## cubic Ni2AlSi [Fm-3m]
DFT (PBE) results
cell volume: 184.5 Å³
number of atoms in the cell: 16
volume per atom: 11.53 Å³

## heazlewoodite (Ni3S2)
revPBE results
unit cell volume (hexagonal axes, 15 atoms): 208.6 Å³
volume per atom: 13.91 Å³

## Zr2Pd2Au [Cmcm]
DFT (PBEsol) results
volume of the unit cell (Z = 4): 356.8 Å³
volume per atom: 17.84 Å³

## NaCl-type CsI
DFT (PBEsol) results
cell volume (Z = 4): 447.7 Å³

## Au2Cu2In [P3m1]
PET-OMat-S (machine-learned potential) results
cell volume (10 atoms): 169.5 Å³

## rhombohedral Cd3Ge4Te7 [R3]
r2SCAN+rVV10 results
volume of the conventional unit cell (hexagonal axes): 1147 Å³
number of formula units Z: 3

## hexagonal AgZn3 [P6_3/mmc]
r2SCAN meta-GGA results
unit-cell volume (8 atoms): 118.7 Å³
volume per atom: 14.84 Å³

## trigonal Cd2SSe [P3m1]
PET-MAD-S 1.6 (machine-learned potential) results
cell volume V (4 atoms): 108.1 Å³

## orthorhombic IrAsS [Pca2_1]
DFT (PBEsol) results
unit cell volume: 192.6 Å³
number of atoms in the cell: 12
volume per atom: 16.05 Å³

## orthorhombic ZrIrAs [Pnma]
r2SCAN meta-GGA results
unit-cell volume: 199.6 Å³
number of formula units Z: 4

## trigonal Mo2AsTeSe3 [P-3m1]
r2SCAN+D4 results
unit-cell volume (Z = 2): 317.4 Å³

## cubic Laves phase LaAl2 [Fd-3m]
DFT (PBEsol) results
volume of the conventional unit cell: 523.6 Å³
number of formula units Z: 8

## hexagonal Ta4V3 [P6/mmm]
PET-MAD-S 1.6 (machine-learned potential) results
unit cell volume (7 atoms): 114.0 Å³

## triclinic MgScSbO5 [P-1]
r2SCAN+rVV10 results
unit-cell volume (16 atoms): 181.6 Å³
volume per atom: 11.35 Å³

## Ga2AlN3 [C222]
PET-OMAD-S (machine-learned potential) results
volume of the conventional unit cell (Z = 4): 265.9 Å³
volume per atom: 11.08 Å³

## monoclinic Au7CdInGa2 [C2]
HSE12 results
cell volume V (Z = 2): 418.1 Å³
volume per atom: 19.00 Å³